First-principles data

r²SCAN+U predicts that Ga2GeNiO6 in C2/c has an rms atomic displacement of nickel per Cartesian direction at 298 K of 0.063 Å, an rms atomic displacement of gallium per Cartesian direction at 298 K of 0.062 Å, an rms atomic displacement of germanium per Cartesian direction at 298 K of 0.056 Å and an rms atomic displacement of oxygen per Cartesian direction at 298 K of 0.071 Å.
DFT-r2SCAN gives SnO(SeO3) in Ima2 an rms atomic displacement of tin per Cartesian direction at 298 K of 0.075 Å, an rms atomic displacement of selenium per Cartesian direction at 298 K of 0.086 Å and an rms atomic displacement of oxygen per Cartesian direction at 298 K of 0.123 Å.
DFT-r2SCAN gives FeLa3MnS7 in P63 an rms atomic displacement of lanthanum per Cartesian direction at 298 K of 0.095 Å, an rms atomic displacement of manganese per Cartesian direction at 298 K of 0.102 Å, an rms atomic displacement of iron per Cartesian direction at 298 K of 0.093 Å and an rms atomic displacement of sulfur per Cartesian direction at 298 K of 0.097 Å.
DFT-r2SCAN gives B2Ca3N4 in Pnnm an rms atomic displacement of calcium per Cartesian direction at 298 K of 0.093 Å, an rms atomic displacement of boron per Cartesian direction at 298 K of 0.085 Å and an rms atomic displacement of nitrogen per Cartesian direction at 298 K of 0.100 Å.
r²SCAN+rVV10 predicts that Ba2SiS4 (barium thiosilicate) in P21/m has an rms atomic displacement of barium per Cartesian direction at 298 K of 0.113 Å, an rms atomic displacement of silicon per Cartesian direction at 298 K of 0.099 Å and an rms atomic displacement of sulfur per Cartesian direction at 298 K of 0.115 Å.
DFT-r2SCAN gives LiScP2O7 (lithium scandium pyrophosphate) in P21 an rms atomic displacement of lithium per Cartesian direction at 298 K of 0.126 Å, an rms atomic displacement of scandium per Cartesian direction at 298 K of 0.076 Å, an rms atomic displacement of phosphorus per Cartesian direction at 298 K of 0.075 Å and an rms atomic displacement of oxygen per Cartesian direction at 298 K of 0.100 Å.
DFT-r2SCAN gives Ba3IrMgO6 in R-3c an rms atomic displacement of barium per Cartesian direction at 298 K of 0.080 Å, an rms atomic displacement of magnesium per Cartesian direction at 298 K of 0.083 Å, an rms atomic displacement of iridium per Cartesian direction at 298 K of 0.060 Å and an rms atomic displacement of oxygen per Cartesian direction at 298 K of 0.088 Å.
DFT-r2SCAN predicts that wakefieldite (yttrium orthovanadate) has an rms atomic displacement of yttrium per Cartesian direction at 298 K of 0.069 Å, an rms atomic displacement of vanadium per Cartesian direction at 298 K of 0.067 Å and an rms atomic displacement of oxygen per Cartesian direction at 298 K of 0.096 Å.